DFT results

At the mBEEF level, Hf5TiS6 (P-62m, No. 189) shows a conventional cell volume (12 atoms) of 197.4 Å³ and a volume per atom of 16.45 Å³.
According to DFT-PBE, TiSi2O6 (C2, No. 5) has a conventional cell volume (Z = 2) of 256.4 Å³.
At the DFT-PBE level, Re2B2P (P63/mmc) shows a conventional cell volume of 111.1 Å³ and a number of atoms in the cell of 10.
At the DFT-PBE level, SbNbO4 (Pmn21, No. 31) shows a conventional cell volume (12 atoms) of 233.0 Å³.
According to r2SCAN+rVV10, Rb4AuS (R-3m, No. 166) has a conventional cell volume (hexagonal axes, Z = 3) of 751.3 Å³.
According to DFT-r2SCAN, In3GaAlAs5 (Imm2) has a conventional cell volume of 521.8 Å³ and a number of formula units Z of 2.
At the MACE-MPA-0 (machine-learned potential) level, Fe5Ni7 (C2/m, No. 12) shows a conventional cell volume of 273.6 Å³, a number of formula units Z of 2 and a volume per atom of 11.40 Å³.
According to DFT-PBEsol, Sr2CaGa2Ge2 (Immm, No. 71) has a conventional cell volume (Z = 2) of 360.4 Å³ and a volume per atom of 25.74 Å³.